| Formula | Symmetry | measured | Functional | Result |
|---|---|---|---|---|
| NiTi<sub>4</sub>Te<sub>8</sub> | C2/m | - | r²SCAN+rVV10 | energy above hull (E<sub>hull</sub>) 37 meV atom⁻¹; cohesive energy E<sub>c</sub> 4.18 eV per atom; electronic DOS g(E<sub>F</sub>) 0.41 per eV per atom; band value of the electronic specific heat coefficient 12.7 mJ/(mol K²); mass density 6.64 g/cm3; ΔH<sub>f</sub> (incl. SOC) -0.740 eV per atom |
| YMgFe | Cmcm | - | r2SCAN | energy above hull (E<sub>hull</sub>) 114 meV atom⁻¹; cohesive energy E<sub>c</sub> 3.46 eV per atom; electronic DOS g(E<sub>F</sub>) 0.61 per eV per atom; band value of the electronic specific heat coefficient 4.29 mJ/(mol K²); mass density 4.17 g/cm3 |
| La<sub>2</sub>CoNi | P2<sub>1</sub>/m | - | r2SCAN | energy above hull (E<sub>hull</sub>) 93 meV atom⁻¹; cohesive energy E<sub>c</sub> 4.38 eV per atom; electronic DOS g(E<sub>F</sub>) 0.75 per eV per atom; band value of the electronic specific heat coefficient 7.08 mJ/(mol K²); mass density 6.91 g/cm3 |
| LaNi<sub>2</sub> | I4<sub>1</sub>/amd | LaNi2 (phase not stated): Sommerfeld coefficient 12.519 mJ/(mol K²) (low-temperature heat capacity) | r2SCAN | energy above hull (E<sub>hull</sub>) 22 meV atom⁻¹; cohesive energy E<sub>c</sub> 4.67 eV per atom; electronic DOS g(E<sub>F</sub>) 0.82 per eV per atom; band value of the electronic specific heat coefficient 5.82 mJ/(mol K²); mass density 7.46 g/cm3 |
| Ti<sub>3</sub>VS<sub>6</sub> | P-31c | V0.3333TiS2 (alloy): Sommerfeld coefficient 50 mJ/(mol K²) | r2SCAN | energy above hull (E<sub>hull</sub>) 0.0 meV atom⁻¹; cohesive energy E<sub>c</sub> 5.21 eV per atom; electronic DOS g(E<sub>F</sub>) 0.48 per eV per atom; band value of the electronic specific heat coefficient 11.3 mJ/(mol K²); mass density 3.62 g/cm3 |
| Hf<sub>2</sub>PdAg<sub>3</sub> | P4mm | - | r2SCAN | energy above hull (E<sub>hull</sub>) 40 meV atom⁻¹; cohesive energy E<sub>c</sub> 4.48 eV per atom; electronic DOS g(E<sub>F</sub>) 0.26 per eV per atom; band value of the electronic specific heat coefficient 3.72 mJ/(mol K²); mass density 12.12 g/cm3; ΔH<sub>f</sub> (incl. SOC) -0.245 eV per atom |
| CaPtAuAl<sub>2</sub> | I4mm | - | r2SCAN | energy above hull (E<sub>hull</sub>) 40 meV atom⁻¹; cohesive energy E<sub>c</sub> 4.57 eV per atom; electronic DOS g(E<sub>F</sub>) 0.46 per eV per atom; band value of the electronic specific heat coefficient 5.35 mJ/(mol K²); mass density 8.27 g/cm3; ΔH<sub>f</sub> (incl. SOC) -0.906 eV per atom |
| SrLaRh<sub>4</sub> | F-43m | - | r2SCAN | energy above hull (E<sub>hull</sub>) 0.0 meV atom⁻¹; cohesive energy E<sub>c</sub> 5.09 eV per atom; electronic DOS g(E<sub>F</sub>) 0.73 per eV per atom; band value of the electronic specific heat coefficient 10.32 mJ/(mol K²); mass density 9.38 g/cm3 |
| BiNi2Te2 | P63/mmc | - | r²SCAN+rVV10 | energy above hull (E<sub>hull</sub>) 10 meV atom⁻¹; cohesive energy E<sub>c</sub> 3.65 eV per atom; electronic DOS g(E<sub>F</sub>) 0.54 per eV per atom; band value of the electronic specific heat coefficient 6.40 mJ/(mol K²); mass density 8.87 g/cm3; ΔH<sub>f</sub> (incl. SOC) -0.153 eV per atom |
| Y<sub>3</sub>MgAg | Cmcm | - | r2SCAN | energy above hull (E<sub>hull</sub>) 59 meV atom⁻¹; cohesive energy E<sub>c</sub> 3.51 eV per atom; electronic DOS g(E<sub>F</sub>) 0.90 per eV per atom; band value of the electronic specific heat coefficient 10.60 mJ/(mol K²); mass density 4.85 g/cm3 |
| HfCoAs<sub>2</sub> | P4/nmm | - | r2SCAN | energy above hull (E<sub>hull</sub>) 89 meV atom⁻¹; cohesive energy E<sub>c</sub> 4.82 eV per atom; electronic DOS g(E<sub>F</sub>) 0.31 per eV per atom; band value of the electronic specific heat coefficient 2.92 mJ/(mol K²); mass density 10.08 g/cm3; ΔH<sub>f</sub> (incl. SOC) -0.607 eV per atom |
| Mg<sub>4</sub>Pd | I4<sub>1</sub>/a | - | r2SCAN | energy above hull (E<sub>hull</sub>) 74 meV atom⁻¹; cohesive energy E<sub>c</sub> 2.46 eV per atom; electronic DOS g(E<sub>F</sub>) 0.31 per eV per atom; band value of the electronic specific heat coefficient 3.60 mJ/(mol K²); mass density 3.25 g/cm3 |
| BaSr4Nb5O15 | P4/mmm | - | r2SCAN | energy above hull (E<sub>hull</sub>) 2 meV atom⁻¹; cohesive energy E<sub>c</sub> 6.46 eV per atom; electronic DOS g(E<sub>F</sub>) 0.24 per eV per atom; band value of the electronic specific heat coefficient 14.0 mJ/(mol K²); mass density 5.96 g/cm3 |
| Nb<sub>4</sub>AgGaC<sub>2</sub> | P-6m2 | - | r2SCAN | energy above hull (E<sub>hull</sub>) 106 meV atom⁻¹; cohesive energy E<sub>c</sub> 6.27 eV per atom; electronic DOS g(E<sub>F</sub>) 0.46 per eV per atom; band value of the electronic specific heat coefficient 8.64 mJ/(mol K²); mass density 8.02 g/cm3 |
| La<sub>5</sub>Pt<sub>2</sub>O<sub>12</sub> | C2/m | - | r2SCAN | energy above hull (E<sub>hull</sub>) 0.0 meV atom⁻¹; cohesive energy E<sub>c</sub> 6.15 eV per atom; electronic DOS g(E<sub>F</sub>) 0.30 per eV per atom; band value of the electronic specific heat coefficient 13.7 mJ/(mol K²); mass density 7.22 g/cm3; ΔH<sub>f</sub> (incl. SOC) -2.735 eV per atom |
| La<sub>4</sub>As<sub>3</sub>P | Cmmm | - | r²SCAN+rVV10 | energy above hull (E<sub>hull</sub>) 3 meV atom⁻¹; cohesive energy E<sub>c</sub> 5.53 eV per atom; electronic DOS g(E<sub>F</sub>) 0.02 per eV per atom; band value of the electronic specific heat coefficient 0.40 mJ/(mol K²); mass density 5.81 g/cm3 |
| La4Ce3NdN8 | R-3m | - | r2SCAN | energy above hull (E<sub>hull</sub>) 3 meV atom⁻¹; electronic DOS g(E<sub>F</sub>) 0.56 per eV per atom; band value of the electronic specific heat coefficient 21.3 mJ/(mol K²); mass density 7.34 g/cm3; net moment μ<sub>net</sub> not counting the neodymium 4f electrons 0.00 μB per formula unit |
| Sr<sub>2</sub>Pd<sub>3</sub>As<sub>5</sub> | Ibam | - | r2SCAN | energy above hull (E<sub>hull</sub>) 81 meV atom⁻¹; cohesive energy E<sub>c</sub> 3.74 eV per atom; electronic DOS g(E<sub>F</sub>) 0.43 per eV per atom; band value of the electronic specific heat coefficient 10.2 mJ/(mol K²); mass density 7.00 g/cm3 |
| VB | I4<sub>1</sub>/amd | VB (Cmcm): density 5.62 g/cm³ (X-ray density) | r2SCAN | energy above hull (E<sub>hull</sub>) 11 meV atom⁻¹; cohesive energy E<sub>c</sub> 6.34 eV per atom; electronic DOS g(E<sub>F</sub>) 0.32 per eV per atom; band value of the electronic specific heat coefficient 1.52 mJ/(mol K²); mass density 5.72 g/cm3 |
| La<sub>8</sub>PtP<sub>3</sub>Te<sub>4</sub> | R-3m | - | r²SCAN+rVV10 | energy above hull (E<sub>hull</sub>) 32 meV atom⁻¹; cohesive energy E<sub>c</sub> 5.58 eV per atom; electronic DOS g(E<sub>F</sub>) 0.43 per eV per atom; band value of the electronic specific heat coefficient 16.3 mJ/(mol K²); mass density 6.46 g/cm3; ΔH<sub>f</sub> (incl. SOC) -1.784 eV per atom |
| CoSnSe3 | P21/m | - | r²SCAN+rVV10 | energy above hull (E<sub>hull</sub>) 90 meV atom⁻¹; cohesive energy E<sub>c</sub> 3.63 eV per atom; electronic DOS g(E<sub>F</sub>) 0.32 per eV per atom; band value of the electronic specific heat coefficient 3.80 mJ/(mol K²); mass density 6.40 g/cm3; ΔH<sub>f</sub> (incl. SOC) -0.317 eV per atom |
| MgZrCoRh | P4mm | - | r2SCAN | energy above hull (E<sub>hull</sub>) 76 meV atom⁻¹; cohesive energy E<sub>c</sub> 4.84 eV per atom; electronic DOS g(E<sub>F</sub>) 0.34 per eV per atom; band value of the electronic specific heat coefficient 3.20 mJ/(mol K²); mass density 7.28 g/cm3 |
| MgPt<sub>2</sub>Ge | Cmcm | - | r2SCAN | energy above hull (E<sub>hull</sub>) 48 meV atom⁻¹; cohesive energy E<sub>c</sub> 4.90 eV per atom; electronic DOS g(E<sub>F</sub>) 0.23 per eV per atom; band value of the electronic specific heat coefficient 2.16 mJ/(mol K²); mass density 12.56 g/cm3; ΔH<sub>f</sub> (incl. SOC) -0.623 eV per atom |
| SrTiNiP<sub>2</sub> | I-4m2 | - | r2SCAN | energy above hull (E<sub>hull</sub>) 46 meV atom⁻¹; cohesive energy E<sub>c</sub> 4.71 eV per atom; electronic DOS g(E<sub>F</sub>) 0.10 per eV per atom; band value of the electronic specific heat coefficient 1.15 mJ/(mol K²); mass density 4.53 g/cm3 |
| Dy5S7 | C2/m | density 6.35 g/cm³ | r2SCAN | energy above hull (E<sub>hull</sub>) 0.0 meV atom⁻¹; electronic DOS g(E<sub>F</sub>) 0.11 per eV per atom; band value of the electronic specific heat coefficient 3.1 mJ/(mol K²); mass density 6.32 g/cm3 |
| Mg<sub>3</sub>Ag<sub>5</sub>Sn | P6<sub>3</sub>/mcm | - | r2SCAN | energy above hull (E<sub>hull</sub>) 77 meV atom⁻¹; cohesive energy E<sub>c</sub> 2.61 eV per atom; electronic DOS g(E<sub>F</sub>) 0.24 per eV per atom; band value of the electronic specific heat coefficient 5.22 mJ/(mol K²); mass density 7.22 g/cm3; ΔH<sub>f</sub> (incl. SOC) -0.079 eV per atom |
| La2Ni2Si | Immm | - | r2SCAN | energy above hull (E<sub>hull</sub>) 48 meV atom⁻¹; cohesive energy E<sub>c</sub> 4.90 eV per atom; electronic DOS g(E<sub>F</sub>) 0.61 per eV per atom; band value of the electronic specific heat coefficient 7.15 mJ/(mol K²); mass density 7.03 g/cm3 |
| Y4HfP5 | I4/mmm | - | r2SCAN | energy above hull (E<sub>hull</sub>) 35 meV atom⁻¹; cohesive energy E<sub>c</sub> 5.73 eV per atom; electronic DOS g(E<sub>F</sub>) 0.18 per eV per atom; band value of the electronic specific heat coefficient 4.1 mJ/(mol K²); mass density 5.27 g/cm3; ΔH<sub>f</sub> (incl. SOC) -1.749 eV per atom |
| Y<sub>3</sub>P<sub>2</sub>S | Immm | - | r2SCAN | energy above hull (E<sub>hull</sub>) 0.0 meV atom⁻¹; cohesive energy E<sub>c</sub> 5.76 eV per atom; electronic DOS g(E<sub>F</sub>) 0.24 per eV per atom; band value of the electronic specific heat coefficient 3.36 mJ/(mol K²); mass density 4.47 g/cm3 |
| Ba<sub>3</sub>MgGa<sub>4</sub> | Pmmn | - | r2SCAN | energy above hull (E<sub>hull</sub>) 91 meV atom⁻¹; cohesive energy E<sub>c</sub> 2.79 eV per atom; electronic DOS g(E<sub>F</sub>) 0.37 per eV per atom; band value of the electronic specific heat coefficient 7.04 mJ/(mol K²); mass density 4.77 g/cm3 |
| Ca<sub>8</sub>Sb<sub>5</sub>S | I-4 | - | r²SCAN+rVV10 | energy above hull (E<sub>hull</sub>) 52 meV atom⁻¹; cohesive energy E<sub>c</sub> 3.83 eV per atom; electronic DOS g(E<sub>F</sub>) 0.46 per eV per atom; band value of the electronic specific heat coefficient 15.0 mJ/(mol K²); mass density 3.95 g/cm3; ΔH<sub>f</sub> (incl. SOC) -1.350 eV per atom |
| La<sub>2</sub>Rh<sub>3</sub>PtGa<sub>4</sub> | P-4m2 | - | r2SCAN | energy above hull (E<sub>hull</sub>) 43 meV atom⁻¹; cohesive energy E<sub>c</sub> 5.04 eV per atom; electronic DOS g(E<sub>F</sub>) 0.50 per eV per atom; band value of the electronic specific heat coefficient 11.9 mJ/(mol K²); mass density 9.31 g/cm3; ΔH<sub>f</sub> (incl. SOC) -0.915 eV per atom |